First-principles data

HfGeTe3 (P21/m, no. 11) | r2SCAN+rVV10 | cell volume 306.7 Å³ | number of formula units Z 2
tetrataenite (NiFe) | GGA-PBE | cell volume (2 atoms) 22.62 Å³
Th2SbN2 (I4/mmm, no. 139) | r²SCAN | cell volume (10 atoms) 228.1 Å³
Mg17Ho2Co4 (I-42m, no. 121) | GGA-PBE | cell volume (46 atoms) 957.3 Å³ | volume per atom 20.81 Å³
calcite-type magnesium carbonate | SCAN | cell volume (hexagonal axes, Z = 6) 274.8 Å³ | volume per atom 9.160 Å³
HfZr2TiN4 (Pmm2, no. 25) | rev-vdW-DF2 | cell volume (8 atoms) 90.35 Å³
KInGe2O6 (C2/c, no. 15) | MACE-MPA-0 (machine-learned potential) | cell volume 560.4 Å³ | number of formula units Z 4
C34H28N4 (C2/m, no. 12) | r2SCAN+D3(BJ)-ATM | cell volume (132 atoms) 1295 Å³
K2LiCu2S3 (Amm2) | r²SCAN | cell volume (16 atoms) 390.9 Å³
dhcp gold | EAM (force field) | cell volume (4 atoms) 68.03 Å³
C4H14CaN2O7 (P-1) | r2SCAN+rVV10 | cell volume (56 atoms) 497.3 Å³
Tl2CdSiS4 (I-42m, no. 121) | GGA-PBEsol | cell volume (16 atoms) 378.0 Å³ | volume per atom 23.62 Å³
Tb2Tc3Ga (P63/mmc, no. 194) | r²SCAN | cell volume (Z = 4) 439.0 Å³
RhPtAl2 (Fm-3m, no. 225) | HSE06 | cell volume 220.0 Å³ | number of atoms in the cell 16
3R-silver indium oxide | LDA | cell volume (hexagonal axes, 12 atoms) 172.2 Å³
PdCuAl2 (Fm-3m, no. 225) | r²SCAN | cell volume (Z = 4) 217.6 Å³
W7Nb (Pm-3) | GGA-PBEsol | cell volume (Z = 1) 129.4 Å³
lutetium(III) oxide (Ia-3, no. 206) | r²SCAN | cell volume 1111 Å³ | number of formula units Z 16
KRbCl2F2 (Cmcm, no. 63) | SevenNet-l3i5 (machine-learned potential) | cell volume 600.2 Å³ | number of formula units Z 4 | volume per atom 25.01 Å³
W3MoS6Se2 (P3m1, no. 156) | MACE-MPA-0+D3(BJ) (machine-learned potential) | cell volume (12 atoms) 222.0 Å³
LiZrNi2H6 (P4/mmm, no. 123) | GGA-PBEsol | cell volume (10 atoms) 72.60 Å³
VMo2 (C2/m, no. 12) | r²SCAN | cell volume (Z = 4) 177.4 Å³
KWSbO6 (P1, no. 1) | r²SCAN | cell volume (Z = 2) 246.1 Å³
Ca2Au3Ga4Bi (P-4m2, no. 115) | r²SCAN | cell volume (Z = 1) 217.7 Å³ | volume per atom 21.77 Å³
B5N2P2Sb (R3m) | SevenNet-0 (machine-learned potential) (remark: doubtful: it relaxed to a cell whose proportions differ from the given one's by over 8%) | cell volume (hexagonal axes, Z = 3) 308.1 Å³
Ca5HgBi3 (P63/mcm, no. 193) | r2SCAN+rVV10 | cell volume (Z = 2) 540.0 Å³ | volume per atom 30.00 Å³
RhPdAg2Cd4 (P4/mmm, no. 123) | r2SCAN+rVV10 | cell volume 138.9 Å³ | number of atoms in the cell 8
V12FeGe3 (Pmmm, no. 47) | r²SCAN | cell volume (16 atoms) 209.1 Å³
YScV2Si4S4 (I4mm, no. 107) | GGA-PBEsol | cell volume (24 atoms) 373.5 Å³
Ti4InSiN2 (P-6m2, no. 187) | GGA-PBEsol | cell volume 104.3 Å³ | number of atoms in the cell 8
Rb5Ti2F12 (P1) | r2SCAN+U | cell volume 365.9 Å³ | number of atoms in the cell 19
Li8Pr7Ge10 (Cmmm, no. 65) | r²SCAN | cell volume (Z = 2) 1043 Å³